With optPBE-vdW, we obtain for GaY₂Sb₄ (space group P4̄m2) a volume of the conventional unit cell of 196.8 Å³ and a number of atoms in the cell of 7.
With r2SCAN+U, we obtain for Ti₆FeSbO₁₆ (space group C2/m) a unit cell volume of 509.3 Å³, a number of formula units Z of 2 and a volume per atom of 10.61 Å³.